Simulation summary

Task: estimate the DFT-r2SCAN result for Y6Sr2BaO12 (space group No. 174).
Answer: E_hull 16 meV/atom, cohesive energy 6.66 eV per atom and crystal density 5.47 g/cm3

Task: estimate the r2SCAN+rVV10 result for VCs2PoSe2 (space group No. 12).
Answer: E_hull 60 meV/atom, cohesive energy 3.48 eV per atom, crystal density 4.80 g/cm3 and formation energy per atom including spin-orbit coupling -1.069 eV per atom

Task: estimate the r2SCAN+rVV10 result for Ac2PbBr2 (space group No. 166).
Answer: E_hull 50 meV/atom, cohesive energy 4.34 eV per atom, crystal density 6.96 g/cm3 and formation energy per atom including spin-orbit coupling -1.606 eV per atom

Task: estimate the r2SCAN+rVV10 result for C11H9F2N3O2 (space group No. 4).
Answer: E_hull 339 meV/atom, cohesive energy 5.00 eV per atom and crystal density 1.62 g/cm3

Task: estimate the DFT-r2SCAN result for AgSeH (space group No. 40).
Answer: E_hull 12 meV/atom, cohesive energy 2.64 eV per atom and crystal density 5.17 g/cm3

Q: What does r2SCAN+U give for AgNiSO4F (space group No. 2)?
A: The E_hull is 19 meV/atom and the crystal density is 4.97 g/cm3.

Q: What does r2SCAN+rVV10 give for C7H2F5NO (space group No. 14)?
A: The E_hull is 276 meV/atom, the cohesive energy is 5.18 eV per atom and the crystal density is 2.00 g/cm3.

Q: What does r2SCAN+U give for LiBa3Pu2O9 (space group P1)?
A: The E_hull is 40 meV/atom and the crystal density is 7.49 g/cm3.

Task: estimate the r2SCAN+rVV10 result for C18H10O3S3 (space group No. 2).
Answer: E_hull 240 meV/atom, cohesive energy 5.37 eV per atom and crystal density 1.67 g/cm3

Q: What does r2SCAN+U give for FeCaRb2F6 (space group No. 139)?
A: The E_hull is 0.0 meV/atom and the crystal density is 3.95 g/cm3.

Q: What does r2SCAN+U+rVV10 give for VScNaBr6 (space group No. 163)?
A: The E_hull is 14 meV/atom and the crystal density is 3.96 g/cm3.

Task: estimate the DFT-r2SCAN result for InCm2SbO7 (space group No. 74).
Answer: E_hull 0.0 meV/atom, cohesive energy 5.57 eV per atom, crystal density 9.37 g/cm3, total moment μ_tot 0.00 μB per formula unit and formation energy per atom including spin-orbit coupling -2.603 eV per atom